First-principles data

## Co5Fe5Mo2Y (space group P-1)
r2SCAN results
mean Bader effective charge Q_B of Y: 1.69 e
mean Bader effective charge Q_B of Mo: 0.28 e
mean Bader effective charge Q_B of Fe: -0.02 e
mean Bader effective charge Q_B of Co: -0.43 e

## ordered GaP0.6Sb0.4 (space group R3m)
optB86b-vdW results
remark: doubtful: it includes the strain energy of another functional's geometry
E_f: -0.2 eV per atom

## MgN3O9 (space group Cc)
r2SCAN results
Drude plasma frequency: 0.37 eV
rms Fermi velocity ⟨v_F²⟩^(1/2): 0.44 ×10⁵ m/s
ρ·λ: 177 ×10⁻¹⁶ Ω m²
minimum unscreened plasma frequency: 0.14 eV
maximum plasma frequency: 0.60 eV
figure of merit ρλ along the optimal transport axis: 72.4 ×10⁻¹⁶ Ω m²

## BaO9Ta7 (space group P4/mmm)
PBEsol results
remark: without LO-TO splitting
highest phonon wavenumber at q = 0 (without LO–TO splitting): 582 cm⁻¹

## Mn5Si3 (space group P63/mcm), +1% (0001) biaxial strain, out-of-plane dimension fixed
r2SCAN results
energy difference ΔE with respect to the unstrained lattice: 3.937 meV per atom
avg. in-plane stress (+ = tension): 6.001 GPa

## B4ScY (space group P6/mmm)
PBEsol results
lowest ω_opt(Γ) (< 0 if imaginary): 217.5 cm⁻¹
phonon contribution to the basal-plane electrical resistivity at 300 K: 10.44 μΩ cm
e-ph resistivity at 300 K (I ∥ c): 12.21 μΩ cm
electron-phonon coupling parameter: 0.345
mean free path of electrons at 300 K: 10.96 nm

## Ca2O5W (space group C2)
r2SCAN shifted to the HSE06 gap results
n_∞: 1.89
high-frequency dielectric constant: 3.58
index of refraction at 589 nm: 1.93
birefringence Δn at long wavelengths: 0.103
birefringence at a wavelength of 589 nm: 0.116
V-number: 32

## tau-boride B6Ni21Ta2, dilute Sc solute
r2SCAN results
remark: it replaces Ta; with a chemical potential of -1.81 eV for the replaced atom
solution enthalpy referenced to the pure solute element: -2.42 eV

## (10-10)-oriented AsMoNi surface (space group P-62m), thickness t = 5.2 Å
HSE06 results
workfunction: 4.2 eV

## cubic sodium antimonide
r2SCAN+rVV10 results
specific heat capacity at constant volume c_V (T = 298 K): 0.505 J/(g K)

## IrKS2 (space group P3m1)
r2SCAN results
cell volume per atom: 22 Å^3/atom

## InLa2O6Sc (space group P21/c)
HSE06 results
theoretical band gap E_g: 5.2 eV

## CLa4S2Se (space group P2/m)
MS-PBEl results
electronic DOS in a window of about ±0.2 eV centered on the Fermi energy: 0.345 states/eV per atom

## TiMoCu (space group P4/nmm)
EAM (force field) results
cell volume per atom: 15 Å^3/atom

## C16H40Br6Mg4O5 (space group I-4)
r2SCAN+rVV10 results
mean Bader effective charge Q_B of Mg: 1.73 e
mean Bader effective charge Q_B of H: 0.03 e
mean Bader effective charge Q_B of C: 0.21 e
mean Bader effective charge Q_B of O: -1.30 e
mean Bader effective charge Q_B of Br: -0.83 e

## Bi2O9Si3 (space group P63/m), Si vacancy (V_Si), at the defect's most favorable μ limit
r2SCAN with HSE06 band edges results
E_form (E_F at midgap): 4.47 eV

## Ag3F6S (space group Cmc21)
r2SCAN+rVV10 results
remark: may be too low, without LO-TO splitting
high-frequency edge of the phonon DOS: 832 cm⁻¹

## SiY5 (space group C2/m)
r2SCAN results
lowest ω_opt(Γ) (< 0 if imaginary): 30.34 cm⁻¹

## Nb5Rh6Ti (space group Immm)
r2SCAN results
imaginary dielectric function ε_2 (interband only) at 0.5 eV: 79
imaginary dielectric function ε_2 (interband only) at 0.75 eV: 71
imaginary dielectric function ε_2 (interband only) at 1 eV: 60
imaginary dielectric function ε_2 (interband only) at 1.25 eV: 54
imaginary dielectric function ε_2 (interband only) at 1.5 eV: 44
imaginary dielectric function ε_2 (interband only) at 2 eV: 28

## CoCuNb (space group P63/mmc)
HSE06 results
electronic DOS in a window of about ±0.2 eV centered on the Fermi energy: 0.581 states/eV per atom

## Al4Ca2NiSn2 (space group I4/mmm)
r2SCAN results
mean imaginary dielectric constant ε₂ due to interband transitions at wavelengths of 800 to 2500 nm: 15

## 4H-SiC(0001) covered by ErGa3
r2SCAN results
interface energy per unit area: 1.66 J/m^2

## MoS2Se2Ti (space group P3m1)
HSE06+D3(BJ) results
theoretical band gap E_g: 0.0 eV

## ordered In0.5Ga0.5P (space group P1), Fe replacing Ga (Fe_Ga) (site 1 of 2), sublattice concentration 1/8
r2SCAN results
net spin magnetisation per cell: 5.001 Bohr magnetons
highest spin magnetic moment among all atomic sites: 3.575 Bohr magnetons

## Cu4FePd4 (space group I4/mmm)
r2SCAN results
spectral reflectance R(λ) at 450 nm: 61 %
spectral reflectance R(λ) at 550 nm: 65 %
spectral reflectance R(λ) at 633 nm: 67 %
spectral reflectance R(λ) at 650 nm: 67 %

## CuFrS4Sb2 (space group C2/c)
r2SCAN+rVV10 results
cell volume per atom: 28 Å^3/atom

## Ag3O12Ti4Y (space group Im-3)
r2SCAN results
bulk modulus B: 213 GPa

## IrLa8Ni2 (space group C2/m)
r2SCAN results
resistivity × MFP, worst axis: 35.0 ×10⁻¹⁶ Ω m²
spin polarization of the current: -4 %

## P5Rh6Sr2 (space group I4/mmm)
r2SCAN results
bulk modulus B: 109 GPa

## ordered AlW0.5Mo0.5 (space group Fm-3m)
optB86b-vdW results
cell volume per atom: 15 Å^3/atom

## SbSeTe (space group C2/m)
r2SCAN with spin–orbit coupling results
remark: The undoped crystal's own electrons and holes change the coefficient by 10 μV/K or more up to 10¹⁹ per cm³ at 300 K, up to 10²⁰ at 600 K and up to 10²⁰ at 900 K, and the second set's often at heavier doping and lower temperature too. Those values, of which some even have their sign reversed, hang on the overlap, and on giving electrons and holes the same relaxation time. r2SCAN can close a real gap. HSE06 gives these bands a gap of 0.21 eV
σ/τ in the direction of maximum conductivity at zero doping and T = 300 K: 4.0 ×10¹⁸ per Ω m s
σ/τ in the direction of maximum conductivity at zero doping and T = 600 K: 11 ×10¹⁸ per Ω m s
σ/τ in the direction of maximum conductivity at zero doping and T = 900 K: 22 ×10¹⁸ per Ω m s
second-highest principal conductivity over scattering time at 300 K without doping: 1.1 ×10¹⁸ per Ω m s
second-highest principal conductivity over scattering time at 600 K without doping: 3.2 ×10¹⁸ per Ω m s
second-highest principal conductivity over scattering time at 900 K without doping: 6.9 ×10¹⁸ per Ω m s

## Li2Mg2SbP (space group P4mm)
DD-r2SCANH results
theoretical min. direct gap: 1.776 eV